Simulation summary

crystal	space group	functional	remark	result
β-NaSn	-	r2SCAN	-	volume of the unit cell (64 atoms) 1900 Å³
monoclinic Ba6Sc2Al4O15	P2/c	r2SCAN	-	unit cell volume (54 atoms) 807.8 Å³; volume per atom 14.96 Å³
tetragonal CuSnO2	P4mm	r2SCAN+D3(BJ)	-	conventional cell volume 63.47 Å³; number of formula units Z 1
monoclinic BiAsTe3	Cm	rVV10	-	unit cell volume (20 atoms) 674.8 Å³
monoclinic silicon monoselenide	C2/m	r2SCAN+rVV10	-	conventional cell volume (8 atoms) 210.1 Å³; volume per atom 26.26 Å³
tetragonal CaNi4GeP2	P4/mmm	MS-B86bl	-	conventional cell volume 110.9 Å³; number of atoms in the cell 8
NaPtIr2Te6	P-31m	r2SCAN+rVV10	-	volume of the unit cell (10 atoms) 264.8 Å³
orthorhombic Ta3Sn	Cmcm	MS-B86bl	-	unit cell volume 296.5 Å³; number of formula units Z 4; volume per atom 18.53 Å³
hexagonal close-packed magnesium	-	PBEsol	-	unit cell volume 44.94 Å³; number of atoms in the cell 2; volume per atom 22.47 Å³
rhombohedral titanium diselenide	R-3m	r2SCAN+rVV10	-	conventional cell volume (hexagonal axes, 9 atoms) 218.0 Å³
rhombohedral Ga7P2As2Sb3	R3m	HSE06	-	volume of the conventional unit cell (hexagonal axes, 42 atoms) 1037 Å³
monoclinic ordered In0.2Ga0.4Al0.4P	Cm	PET-MAD-S 1.6+D3(BJ) (machine-learned potential)	-	unit-cell volume 420.7 Å³; number of atoms in the cell 20
tetragonal La2CuGaAl6	P4mm	HSE06	-	unit cell volume 201.8 Å³; number of formula units Z 1
ZrTiS3Se	P3m1	r2SCAN+D3(BJ)	-	volume of the unit cell 129.9 Å³; number of formula units Z 1
tetragonal SrMg2Hf2O7	I4/mmm	r2SCAN	-	cell volume V (Z = 2) 298.1 Å³
tetragonal FeNi2Al3	P4/mmm	r2SCAN	-	volume of the unit cell (6 atoms) 69.71 Å³
orthorhombic LiZrAs	Pnma	r2SCAN	-	cell volume V 202.6 Å³; number of atoms in the cell 12
tetragonal mercury indium selenide	I-4	HSE06+D3	-	conventional cell volume 384.9 Å³; number of atoms in the cell 14
monoclinic La4H11F	Cm	r2SCAN	-	cell volume V 397.1 Å³; number of formula units Z 2; volume per atom 12.41 Å³
rhombohedral V3Cr3Sb2	R32	MS-PBEl	-	unit cell volume (hexagonal axes, Z = 3) 335.5 Å³
γ-gallium selenide	-	r2SCAN+rVV10	-	volume of the unit cell (hexagonal axes, 12 atoms) 294.2 Å³; volume per atom 24.52 Å³
monoclinic BaAg2TiF8	P2/m	PBEsol+U	-	volume of the conventional unit cell (12 atoms) 184.7 Å³
Sr4PbTe5	I4/m	MACE-MPA-0 (machine-learned potential)	-	cell volume (20 atoms) 747.6 Å³
orthorhombic Ba2PtO3	Immm	r2SCAN	-	conventional cell volume 211.7 Å³; number of formula units Z 2
orthorhombic indium phosphate	Pnma	r2SCAN	-	volume of the unit cell 298.5 Å³; number of formula units Z 4; volume per atom 12.44 Å³
tetragonal SnTi3Se8	P-4	GFN1-xTB (tight binding)	doubtful: it relaxed to a cell whose proportions differ from the given one's by over 8%	unit cell volume 293.8 Å³; number of atoms in the cell 12
hexagonal ordered LiSrP0.5As0.5	P-6m2	PET-OMat-S (machine-learned potential)	-	unit cell volume (6 atoms) 139.0 Å³
cubic manganese(II) fluoride	Fd-3m	r2SCAN+U	-	unit-cell volume (24 atoms) 773.0 Å³; volume per atom 32.21 Å³
rhombohedral Rb2U3TcO12	R-3m	r2SCAN	-	volume of the unit cell (hexagonal axes, Z = 3) 967.7 Å³
skutterudite CeFe4P12	-	optB88-vdW	-	volume of the unit cell 479.7 Å³; number of formula units Z 2
tetragonal RbNi2Se2	I4/mmm	r2SCAN	-	unit cell volume (10 atoms) 212.8 Å³
monoclinic WPt6Al6	Cm	PET-OMat-S (machine-learned potential)	-	volume of the unit cell 424.8 Å³; number of atoms in the cell 26; volume per atom 16.34 Å³